Calculated properties

[r2SCAN meta-GGA] Fe₃Rh₄Si [I4/mmm, #139]: net magnetic moment = 0.00 μB/formula unit
[r2SCAN+rVV10] KSe₄Ti₂ [P2/m, #10]: total spin moment per formula unit = 1.00 μB
[PBEsol+U] FeO₆RuSr [P312, #149] (remark: doubtful: the cell isn't fully relaxed; other calculations of this phase find no net moment): magnetic moment = 4.01 μB/formula unit
[r2SCAN meta-GGA] RbSc3In3(NO2)F20 [P1]: net moment per formula unit = 0.00 μB
[r2SCAN+U] AlCoCs₄Cu₄F₂₄Li₂ [P1, #1] (remark: the magnetic order is undecided): net magnetic moment = 4.00 μB/formula unit
[r2SCAN meta-GGA] BaO₆SrWZn [F4̄3m, #216]: magnetic moment = 0.00 μB per formula unit
[WC] NbMoV2O8 [Pmmm] (remark: another spin order may be lower): total magnetic moment per formula unit = 3.55 μB
[WC] FeLa₂NiO₆ [R3̄, #148]: magnetic moment per formula unit = 4.0 μB
[PBEsol+SOC] MnFe3 [P63/mmc]: magnetic moment = 11.38 μB per formula unit
[DFT (PBE)] EuF₆GdRb [P3̄, #147]: total spin moment = 0.00 μB per formula unit
[HISS] BaEuIrZn₆ [P3m1, #156] (remark: another spin order may be lower): net moment per formula unit = 7.36 μB
[LAK] AlCTi₂ MAX phase [P6₃/mmc, #194]: net magnetic moment = 0.00 μB/formula unit
[r2SCAN meta-GGA] Co₂NiSn [F4̄3m, #216] (remark: another spin order may be lower): total magnetic moment per formula unit = 3.62 μB
[r2SCAN+rVV10] In2S [R-3m]: net moment = 0.00 μB per formula unit
[r2SCAN meta-GGA] CsNb₃S₆ [P6₃/mcm, #193]: magnetic moment per formula unit = 0.72 μB
[r2SCAN meta-GGA] Co₄Rh₅Zn [P4/mmm, #123]: net magnetic moment per formula unit = 12.11 μB
[r2SCAN+rVV10] Pb₂Pt₃Se₂ [Cmcm, #63]: total spin moment = 0.00 μB/formula unit
[r2SCAN+D4] mitrofanovite Pt3Te4 [R-3m]: magnetic moment = 0.00 μB per formula unit
[vdW-DF-cx] CoO₈Rh₃ [R3̄m, #166] (remark: another spin order may be lower): total magnetic moment per formula unit = 1.27 μB
[r2SCAN meta-GGA] N₂S₂Ti₃ [R3̄m, #166]: total spin moment = 0.00 μB/formula unit
[mBEEF] Mn2Pd3Al [P4mm] (remark: another spin order may be lower): net magnetic moment per formula unit = 8.50 μB
[r2SCAN+rVV10] Bi₃C₇Na [P6/m, #175]: net moment = 0.00 μB/formula unit
[HSE06 hybrid DFT] Na₂S₄SiZn [I4̄, #82]: net moment = 0.00 μB/formula unit
[HSE06 hybrid DFT] F₄MnZn [C2/c, #15] (remark: other calculations of this phase find no net moment): total spin moment per formula unit = 5.00 μB